Calculations on Li (Fm-3m) with DFT (LDA) yield a cell volume V (4 atoms) of 74.73 Å³ and a volume per atom of 18.68 Å³.

Calculations on Y3Th2P4 (R-3m) with r2SCAN+rVV10 yield a cell volume V (hexagonal axes) of 675.0 Å³, a number of atoms in the cell of 27 and a volume per atom of 25.00 Å³.

With vdW-DF3-opt2, we obtain for WO2Br2 (Cc) a cell volume V (Z = 4) of 445.2 Å³.

Calculations on Sr3MgGeTe2 (P4/nmm) with r2SCAN+rVV10 yield a cell volume V (Z = 2) of 455.6 Å³.

Calculations on SrV2MoO8 (C2/m) with SevenNet-0 (machine-learned potential) yield a cell volume V (Z = 2) of 379.9 Å³.

Calculations on Ga4P3As (P3m1) with optB86b-vdW yield a cell volume V of 169.1 Å³ and a number of formula units Z of 1.

With DFT-r2SCAN, we obtain for ZnHfZrN3 (Cm) a cell volume V (24 atoms) of 320.2 Å³ and a volume per atom of 13.34 Å³.

Calculations on BaSnS2 (P21/c) with HSEsol yield a cell volume V of 452.0 Å³ and a number of formula units Z of 4.

With r2SCAN+rVV10, we obtain for Li7BiS2 (C2/m) a cell volume V (40 atoms) of 676.0 Å³.

With SevenNet-l3i5 (machine-learned potential), we obtain for Ca2Ir2S5O (Amm2) a cell volume V (Z = 2) of 367.5 Å³.

Calculations on LiO (P-62m) with PET-OMat-S (machine-learned potential) yield a cell volume V (12 atoms) of 100.9 Å³ and a volume per atom of 8.412 Å³.

Calculations on Cd2ZnTe3 (I-4m2) with DFT-PBEsol yield a cell volume V of 384.6 Å³, a number of formula units Z of 2 and a volume per atom of 32.05 Å³.